First-principles data

## AgAuI<sub>2</sub> [P-4m2]
DFT (r2SCAN) results
total spin moment: 0.00 μB per formula unit

## YIn<sub>2</sub> [Imma]
DFT (r2SCAN) results
total spin moment: 0.00 μB per formula unit